DFT results

Task: estimate the rev-vdW-DF2 result for TaS2 (R-3m).
Answer: cell volume (hexagonal axes, 9 atoms) 176.5 Å³

Q: What does DFT-r2SCAN give for NaMgCuF<sub>6</sub> (P312)?
A: The cell volume (9 atoms) is 109.8 Å³ and the volume per atom is 12.20 Å³.